Computed values

Compound  Space group  Theory  Calculated monolayer bandgap Eg [eV]
YBrF2  R-3m  HSE06  6.27
Cl2CrFeO2  Pmm2  HSE06  2.71
F6Ga2Zr  C2/m  HSE06  5.13
OPb  Cmce  HSE06  3.48
CuS3Sb  R-3  HSE06  1.23
Br4O3U2  C2/m  HSE06  2.89
Bi2Sn2Te5  P-3m1  HSE06  0.30
ISY  Pmmn  HSE06  3.77
WS2  P63/mmc  HSE06  2.32